Ba5La19Bi3S29 [P1, No. 1]; r2SCAN; cell volume 1467 Å³; number of formula units Z 1; volume per atom 26.19 Å³
ThCuGe [P63/mmc, No. 194]; r2SCAN; volume of the unit cell (Z = 2) 125.2 Å³
LiCa2NS [P4/mmm, No. 123]; PBEsol; volume of the conventional unit cell 86.10 Å³; number of formula units Z 1; volume per atom 17.22 Å³
NaCl-type MnN; r2SCAN; conventional cell volume (Z = 4) 73.44 Å³
Li4Hg2SiGeO8 [Pm, No. 6]; PBEsol; conventional cell volume 184.5 Å³; number of formula units Z 1
Sn2Cd2SeTe3 [Pmm2, No. 25]; rev-vdW-DF2; cell volume 231.4 Å³; number of formula units Z 1
Nb2Ga3 [P-1, No. 2]; PET-MAD-S 1.6 (machine-learned potential); conventional cell volume 82.63 Å³; number of atoms in the cell 5
CaAgSI [R-3m, No. 166]; HSE06+D3; conventional cell volume (hexagonal axes) 663.0 Å³; number of formula units Z 6
Cs2NaCu3F12 [C2, No. 5]; r2SCAN; volume of the conventional unit cell 548.3 Å³; number of atoms in the cell 36
LiGaSe2 [Cm, No. 8]; PBE; unit cell volume (8 atoms) 193.1 Å³
Hg2SeTe [R3m]; Stillinger-Weber (force field); volume of the unit cell (hexagonal axes) 370.0 Å³; number of formula units Z 3
In4AlPSb4 [R3m, No. 160]; HSE06; conventional cell volume (hexagonal axes, 30 atoms) 958.6 Å³
Sc4BSb2 [I4/mmm, No. 139]; SevenNet-0 (machine-learned potential); cell volume (14 atoms) 305.4 Å³
In3Ga5Al2As2Sb8 [Pm]; PBEsol; cell volume 583.4 Å³; number of formula units Z 1; volume per atom 29.17 Å³
CuHg2InTeS3 [P1, No. 1]; MACE-MPA-0 (machine-learned potential); cell volume 213.3 Å³; number of formula units Z 1; volume per atom 26.66 Å³
Ni3InN [Pm-3m]; r2SCAN; unit cell volume (5 atoms) 56.51 Å³
Ba2ZrHfO6 [P4/mmm, No. 123]; r2SCAN; unit cell volume 146.6 Å³; number of formula units Z 1
PbSiC2 [P63mc]; r2SCAN; volume of the unit cell 114.2 Å³; number of atoms in the cell 8
Y6NiBr10 [P-1]; r2SCAN+rVV10; cell volume V 513.8 Å³; number of atoms in the cell 17
tetragonal NaNbO3 [P4/mbm]; MACE-MPA-0 (machine-learned potential); unit-cell volume 124.7 Å³; number of atoms in the cell 10
CoPdAg2In [P3m1, No. 156]; HSE06; unit-cell volume (Z = 1) 93.44 Å³; volume per atom 18.69 Å³
CaZnAl6 [P4/mmm, No. 123]; vdW-DF-cx; volume of the unit cell 158.0 Å³; number of formula units Z 1; volume per atom 19.75 Å³
SbI2Cl [P21, No. 4]; r2SCAN+rVV10; unit-cell volume 308.2 Å³; number of atoms in the cell 8
MoFeIn [I4mm, No. 107]; RPBE; cell volume V 98.21 Å³; number of atoms in the cell 6; volume per atom 16.37 Å³